First-principles data

| compound | symmetry | theory | magnetic moment [μB/atom] |
|---|---|---|---|
| Ti2Ru3IrCo2 | Pmm2, #25 | DFT (PBEsol) | 0.02 |
| UReB4 | Cmmm | DFT (r2SCAN) | 0.00 |
| BaHgHf7O16 | R3, #146 | r2SCAN0 | 0.00 |
| KCu(HSeO3)2Br | P2/c | r2SCAN+U | 0.00 |
| La4AuGe | Pnma, #62 | DFT (r2SCAN) | 0.19 |
| Ba3GaO | Pm-3m, #221 | r2SCAN+rVV10 | 0.15 |
| LaFeTh2N5 | I4/mcm, #140 | DFT (r2SCAN) | 0.00 |
| AuSbS3 | C2/m, #12 | r2SCAN+rVV10 | 0.00 |
| Bi2AlS4Cl | C2/m | HSE06+D3 | 0.00 |
| KLaTe2 | R-3m | r2SCAN+rVV10 | 0.00 |
| MnPdZn2 | Fm-3m, #225 | DFT (r2SCAN) | 0.97 |
| SrSnC | Ama2 | DFT (r2SCAN) | 0.00 |